Computed values

Boltzmann equation in PET-MAD, on a structure that the potential relaxed and DFT didn't gives tetragonal CdZn2As2 (cadmium zinc arsenide) [I41/acd, #142] (temperature: 300) a mean relative phonon linewidth at 300 K (BTE, machine-learning potential) of 17.94 %.